DFT results

Zn2P2S6 (zinc phosphorus trisulfide) (space group C2/m, #12), holes by r2SCAN with spin–orbit coupling → thermopower at 900 K for a doping level of 1e+18 cm⁻³ 710 uV/K, thermopower at 900 K for a doping level of 1e+19 cm⁻³ 512 uV/K, thermopower at 900 K for a doping level of 1e+20 cm⁻³ 316 uV/K, thermopower at 900 K for a doping level of 1e+21 cm⁻³ 132 uV/K
CuBSe2 (space group C2/m, #12), conduction electrons by r2SCAN with spin–orbit coupling (remark: The undoped crystal's own electrons and holes change the coefficient by 10 μV/K or more up to 10²¹ per cm³ at 300 K, up to 10²¹ at 600 K and up to 10²¹ at 900 K, and the second set's often at heavier doping and lower temperature too. Those values, of which some even have their sign reversed, hang on the overlap, and on giving electrons and holes the same relaxation time. r2SCAN can close a real gap) → thermopower at 900 K for a doping level of 1e+18 cm⁻³ 13 uV/K, thermopower at 900 K for a doping level of 1e+19 cm⁻³ 13 uV/K, thermopower at 900 K for a doping level of 1e+20 cm⁻³ 11 uV/K, thermopower at 900 K for a doping level of 1e+21 cm⁻³ -11 uV/K
MoZrO5 (space group C2/c, #15), holes by r2SCAN with spin–orbit coupling → thermopower at 900 K for a doping level of 1e+18 cm⁻³ 742 uV/K, thermopower at 900 K for a doping level of 1e+19 cm⁻³ 544 uV/K, thermopower at 900 K for a doping level of 1e+20 cm⁻³ 344 uV/K, thermopower at 900 K for a doping level of 1e+21 cm⁻³ 135 uV/K
SnHgS (space group P21/m, #11), holes by r2SCAN with spin–orbit coupling (remark: The undoped crystal's own electrons and holes change the coefficient by 10 μV/K or more up to 10²⁰ per cm³ at 300 K, up to 10²⁰ at 600 K and up to 10²⁰ at 900 K, and the second set's often at heavier doping and lower temperature too. Those values hang on the overlap, and on giving electrons and holes the same relaxation time. r2SCAN can close a real gap. HSE06 gives these bands no gap) → thermopower at 900 K for a doping level of 1e+18 cm⁻³ 28 uV/K, thermopower at 900 K for a doping level of 1e+19 cm⁻³ 32 uV/K, thermopower at 900 K for a doping level of 1e+20 cm⁻³ 62 uV/K, thermopower at 900 K for a doping level of 1e+21 cm⁻³ 54 uV/K
Cr2MgSrO8 (space group P-3m1, #164), conduction electrons by r2SCAN with spin–orbit coupling (remark: The electrons are so heavy that they may hop rather than move in bands, which the calculation assumes) → thermopower at 900 K for a doping level of 1e+18 cm⁻³ -867 uV/K, thermopower at 900 K for a doping level of 1e+19 cm⁻³ -669 uV/K, thermopower at 900 K for a doping level of 1e+20 cm⁻³ -470 uV/K, thermopower at 900 K for a doping level of 1e+21 cm⁻³ -271 uV/K
InScS3 (space group Cmc21, #36), holes by r2SCAN with spin–orbit coupling → thermopower at 900 K for a doping level of 1e+18 cm⁻³ 628 uV/K, thermopower at 900 K for a doping level of 1e+19 cm⁻³ 430 uV/K, thermopower at 900 K for a doping level of 1e+20 cm⁻³ 239 uV/K, thermopower at 900 K for a doping level of 1e+21 cm⁻³ 99 uV/K
BiSbTe2S (space group R3m, #160), holes by r2SCAN with spin–orbit coupling (remark: The undoped crystal's own electrons and holes change the coefficient by 10 μV/K or more up to 10¹⁸ per cm³ at 300 K, up to 10¹⁹ at 600 K and up to 10²⁰ at 900 K, and the second set's often at heavier doping and lower temperature too. Those values hang on the gap, and on giving electrons and holes the same relaxation time. r2SCAN usually makes a gap too narrow. HSE06 gives these bands a gap of 0.05 eV) → thermopower at 900 K for a doping level of 1e+19 cm⁻³ 86 uV/K, thermopower at 900 K for a doping level of 1e+20 cm⁻³ 258 uV/K, thermopower at 900 K for a doping level of 1e+21 cm⁻³ 132 uV/K
Wadsley–Roth VNb9O25, holes by r2SCAN with spin–orbit coupling (remark: The holes are so heavy that they may hop rather than move in bands, which the calculation assumes) → thermopower at 900 K for a doping level of 1e+18 cm⁻³ 792 uV/K, thermopower at 900 K for a doping level of 1e+19 cm⁻³ 593 uV/K, thermopower at 900 K for a doping level of 1e+20 cm⁻³ 395 uV/K, thermopower at 900 K for a doping level of 1e+21 cm⁻³ 203 uV/K
BiIn2S4 (space group Imma), holes by r2SCAN with spin–orbit coupling (remark: The undoped crystal's own electrons and holes change the coefficient by 10 μV/K or more up to 10²¹ per cm³ at 300 K, up to 10²¹ at 600 K and up to 10²¹ at 900 K, and the second set's often at heavier doping and lower temperature too. Those values, of which some even have their sign reversed, hang on the overlap, and on giving electrons and holes the same relaxation time. r2SCAN can close a real gap. HSE06 gives these bands no gap) → thermopower at 900 K for a doping level of 1e+18 cm⁻³ -9 uV/K, thermopower at 900 K for a doping level of 1e+19 cm⁻³ -9 uV/K, thermopower at 900 K for a doping level of 1e+20 cm⁻³ -10 uV/K, thermopower at 900 K for a doping level of 1e+21 cm⁻³ -16 uV/K
B6P (space group R-3m), holes by r2SCAN with spin–orbit coupling → thermopower at 900 K for a doping level of 1e+18 cm⁻³ 777 uV/K, thermopower at 900 K for a doping level of 1e+19 cm⁻³ 579 uV/K, thermopower at 900 K for a doping level of 1e+20 cm⁻³ 381 uV/K, thermopower at 900 K for a doping level of 1e+21 cm⁻³ 190 uV/K
Al2ZnSeS3 (space group P1, #1), holes by HSE06 with spin–orbit coupling → thermopower at 900 K for a doping level of 1e+18 cm⁻³ 785 uV/K, thermopower at 900 K for a doping level of 1e+19 cm⁻³ 587 uV/K, thermopower at 900 K for a doping level of 1e+20 cm⁻³ 389 uV/K, thermopower at 900 K for a doping level of 1e+21 cm⁻³ 196 uV/K
barite-type rubidium perchlorate, conduction electrons by HSE06 with spin–orbit coupling → thermopower at 900 K for a doping level of 1e+18 cm⁻³ -557 uV/K, thermopower at 900 K for a doping level of 1e+19 cm⁻³ -360 uV/K, thermopower at 900 K for a doping level of 1e+20 cm⁻³ -174 uV/K
GaAuBa (space group P213, #198), conduction electrons by HSE06 with spin–orbit coupling → thermopower at 900 K for a doping level of 1e+18 cm⁻³ 28 uV/K, thermopower at 900 K for a doping level of 1e+19 cm⁻³ 28 uV/K, thermopower at 900 K for a doping level of 1e+20 cm⁻³ 27 uV/K, thermopower at 900 K for a doping level of 1e+21 cm⁻³ 7 uV/K
C6H18O8P2Zn (space group C2/c, #15), conduction electrons by r2SCAN with spin–orbit coupling → thermopower at 900 K for a doping level of 1e+18 cm⁻³ -657 uV/K, thermopower at 900 K for a doping level of 1e+19 cm⁻³ -459 uV/K, thermopower at 900 K for a doping level of 1e+20 cm⁻³ -260 uV/K, thermopower at 900 K for a doping level of 1e+21 cm⁻³ -65 uV/K
ThSiSe (space group I4/mmm, #139), conduction electrons by r2SCAN with spin–orbit coupling (remark: The undoped crystal's own electrons and holes change the coefficient by 10 μV/K or more up to 10²⁰ per cm³ at 300 K, up to 10²¹ at 600 K and up to 10²¹ at 900 K, and the second set's often at heavier doping and lower temperature too. Those values, of which some even have their sign reversed, hang on the overlap, and on giving electrons and holes the same relaxation time. r2SCAN can close a real gap. HSE06 gives these bands no gap) → thermopower at 900 K for a doping level of 1e+18 cm⁻³ 24 uV/K, thermopower at 900 K for a doping level of 1e+19 cm⁻³ 23 uV/K, thermopower at 900 K for a doping level of 1e+20 cm⁻³ 17 uV/K
Pb6Se5 (space group C2/m), electrons by HSE06 with spin–orbit coupling → thermopower at 900 K for a doping level of 1e+18 cm⁻³ -10 uV/K, thermopower at 900 K for a doping level of 1e+19 cm⁻³ -11 uV/K, thermopower at 900 K for a doping level of 1e+20 cm⁻³ -18 uV/K, thermopower at 900 K for a doping level of 1e+21 cm⁻³ -47 uV/K
AsTeSe3 (space group P21/m, #11), holes by r2SCAN with spin–orbit coupling (remark: The undoped crystal's own electrons and holes change the coefficient by 10 μV/K or more up to 10²¹ per cm³ at 300 K, up to 10²¹ at 600 K and up to 10²¹ at 900 K, and the second set's often at heavier doping and lower temperature too. Those values, of which some even have their sign reversed, hang on the overlap, and on giving electrons and holes the same relaxation time. r2SCAN can close a real gap. HSE06 gives these bands no gap) → thermopower at 900 K for a doping level of 1e+18 cm⁻³ 2 uV/K, thermopower at 900 K for a doping level of 1e+19 cm⁻³ 2 uV/K, thermopower at 900 K for a doping level of 1e+20 cm⁻³ 2 uV/K, thermopower at 900 K for a doping level of 1e+21 cm⁻³ -1 uV/K
Cu2MgSnS4 (space group I-42m), holes by HSE06 with spin–orbit coupling → thermopower at 900 K for a doping level of 1e+18 cm⁻³ 759 uV/K, thermopower at 900 K for a doping level of 1e+19 cm⁻³ 561 uV/K, thermopower at 900 K for a doping level of 1e+20 cm⁻³ 364 uV/K, thermopower at 900 K for a doping level of 1e+21 cm⁻³ 180 uV/K
CuRhS2 (space group R-3m), holes by r2SCAN with spin–orbit coupling (remark: The undoped crystal's own electrons and holes change the coefficient by 10 μV/K or more up to 10¹⁸ per cm³ at 600 K and up to 10¹⁹ at 900 K, and the second set's often at heavier doping and lower temperature too. Those values, of which some even have their sign reversed, hang on the gap, and on giving electrons and holes the same relaxation time. r2SCAN usually makes a gap too narrow. HSE06 gives these bands a gap of 1.65 eV) → thermopower at 900 K for a doping level of 1e+18 cm⁻³ -189 uV/K, thermopower at 900 K for a doping level of 1e+19 cm⁻³ 472 uV/K, thermopower at 900 K for a doping level of 1e+20 cm⁻³ 412 uV/K, thermopower at 900 K for a doping level of 1e+21 cm⁻³ 217 uV/K